Calculated properties

[r²SCAN] La1 Mn1 Sb2 (No. 129): near-Fermi-level density of states (DOS, window half-width ≈ 0.2 eV) = 0.708 states/eV per atom, maximum atom-resolved spin moment = 4.146 μ_B
[r²SCAN] Zr4AlN2 (P63/mmc): average volume per atom = 16.4 A^3/atom
[GGA-PBEsol] Ag1 Fe1 Zr4, film, in (110) orientation,, ~9 Å thick: lattice constant a = 5.469 angstrom, b = 9.203 angstrom, mean nearest-neighbour (NN) spacing = 2.624 angstrom, distance between the outermost atomic planes = 8.323 angstrom
[r²SCAN] BaMg10Zn2 (Fmmm): optical dielectric constant (real part, 633 nm) = -24, imaginary part of the dielectric function at 633 nm = 18
[r2SCAN+rVV10] CuGaSe2(101) with a ZnCN2(110) overlayer: work of separation per unit area = 0.852 J m-2, shortest interatomic distance across the interface = 2.02 angstrom, interfacial dipole = -0.324 eV
[r2SCAN+U] LaMo3(BO3)4 (R32), at 600 K: frequency ω at which the normalized cumulative κL of 100 nm grains reaches 50% = 89 cm⁻¹, frequency ω at which the normalized cumulative κL of 100 nm grains reaches 90% = 232 cm⁻¹
[r²SCAN] C5 Sc4 (No. 55): average Bader volume per Sc atom = 10.3 Å³, average Bader volume per C atom = 14.9 Å³
[r²SCAN] Ba2PdCu3Ge4 (P-4m2): Pd NQCC (absolute value) = 86.7 MHz, highest ν_NQR(Pd) = 26.0 MHz
[r2SCAN+rVV10 with HSE06 band edges] InSe(0001) [P63/mmc] with a Si2N2O(110) overlayer: valence band offset of Si2N2O with respect to InSe = -0.810 eV, conduction band offset of Si2N2O with respect to InSe = 4.72 eV
[r²SCAN] Hf1 O12 Sr4 Zr3 (No. 2), temperature: 600 K: median mean free path Λ of thermal energy carriers = 12 nm, median group velocity vg of the heat carriers = 3.1 km s⁻¹, median relaxation time of heat-carrying phonons = 3.4 ps
[r2SCAN + SOC] K6 O7 Si2 (No. 14), hole-type charge carriers (remark: The holes are so heavy that they may hop rather than move in bands, which the calculation assumes): thermopower at 900 K for a doping level of 1e+18 cm⁻³ = 823 μV/K, thermopower at 900 K for a doping level of 1e+19 cm⁻³ = 624 μV/K, thermopower at 900 K for a doping level of 1e+20 cm⁻³ = 426 μV/K, thermopower at 900 K for a doping level of 1e+21 cm⁻³ = 225 μV/K
[r²SCAN] pyromorphite (Pb5(PO4)3Cl): bulk modulus K = 58 GPa